| Formula | Space group | System | Theory | Remark | Result |
|---|---|---|---|---|---|
| Ca3NiGa3Ge2 | P-62m | - | r2SCAN | - | mean Bader basin volume (Ca) 13.4 Å³; mean Bader basin volume (Ni) 18.8 Å³; mean Bader basin volume (Ga) 20.4 Å³; mean Bader basin volume (Ge) 28.3 Å³ |
| orthorhombic lanthanum indium selenide LaInSe$_{2}$ | Amm2 | p-type carriers | r2SCAN + SOC | The undoped crystal's own electrons and holes change the coefficient by 10 μV/K or more up to 10¹⁸ per cm³ at 300 K, up to 10¹⁹ at 600 K and up to 10²⁰ at 900 K, and the second set's often at heavier doping and lower temperature too. Those values hang on the gap, and on giving electrons and holes the same relaxation time. r2SCAN usually makes a gap too narrow. HSE06 gives these bands a gap of 0.32 eV | Seebeck coefficient at 600 K (doping 1e+18 per cm³) 74 μV/K; Seebeck coefficient at 600 K (doping 1e+19 per cm³) 175 μV/K; Seebeck coefficient at 600 K (doping 1e+20 per cm³) 133 μV/K |
| Pm-3m TaIr3(110) on F-43m ZnTe(110), fit 2 | - | - | r2SCAN+rVV10 with HSE06 band edges | this method failed a lab check: a barrier's change between two metals on one substrate | electron barrier 1.03 eV; hole barrier 1.00 eV |
| monoclinic sodium gold selenide NaAuSe$_{2}$ | P2$_{1}$/c | - | r2SCAN | - | nearest neighbours (Au–Se) 2.47 Å; nearest neighbours (Na–Se) 2.95 Å |
| monoclinic barium nickel nitride BaNiN$_{3}$ | C2/m | - | r2SCAN | - | electron mass (along b) 3.1 m_e; electron mass (at 3° from [101]) 8.2 m_e; electron mass (at 20° from [10−1]) 14 m_e |
| tetragonal scandium titanium phosphide ScTiP | P4/nmm | - | r2SCAN | - | mean spins with what they induce (Sc) 0.26 μB; mean spins with what they induce (Ti) 0.17 μB |
| monoclinic CoRbBr$_{2}$F | P2$_{1}$/m | - | r2SCAN+U+rVV10 | - | formation energy -1.66 eV per atom |
| tetragonal Ca$_{2}$HBr$_{2}$F | P4$_{2}$/nmc | - | r2SCAN+rVV10 | - | computed band gap 4.78 eV |
| orthorhombic manganese iron phosphide MnFeP$_{2}$ | Pmn2$_{1}$ | - | r2SCAN | - | magnetisation 0.25 T; spin polarisation at Fermi level -88 % |
| PtTaS$_{2}$Se$_{2}$ | - | two-dimensional structure | LDA | - | density of states within about 0.4 eV of the Fermi level 0.482 states/eV per atom |
| film of orthorhombic BaZnF$_{4}$(010) on orthorhombic ScAlN$_{2}$(010) [wurtzite (10-10)] | - | - | r2SCAN+rVV10 | - | work of separation 1.05 J/m²; shortest distance across 2.27 Å; interface dipole -0.175 eV |
| hexagonal SnZr$_{4}$C$_{2}$Se | P$\bar{6}$m2 | - | TPSS | - | formation energy -1.15 eV per atom |
| monoclinic URbSe$_{2}$F | P2$_{1}$/m | - | r2SCAN+rVV10 | - | energy above hull 0.0 meV/atom; cohesive energy 4.83 eV/atom; density 5.67 g/cm³; formation energy with spin-orbit coupling -2.215 eV/atom |
| tetragonal Sr-Ag-Sn-Bi compound Sr$_{2}$Ag$_{4}$SnBi$_{3}$ | P$\bar{4}$m2 | - | r2SCAN+rVV10 | - | permittivity at 633 nm (ε1) 3.5; permittivity at 633 nm (ε2) 14 |
| film of oP$_{10}$-CrB$_{4}$(101) on cubic LuMg(100) | - | - | r2SCAN+rVV10 | - | work of separation 3.31 J/m²; shortest distance across 2.38 Å; contact potential 2.08 eV |
| orthorhombic tantalum cobalt arsenide TaCoAs | Pnma | - | r2SCAN | - | magnetisation 0.22 T; spin polarisation at Fermi level 6 % |